When RhZnCu4 (F-43m) is calculated with HSE06 hybrid DFT, the E_form is 0.0 eV/atom.
When MnZn6 (R-3m) is calculated with r2SCAN meta-GGA, the E_form is 0.0 eV/atom.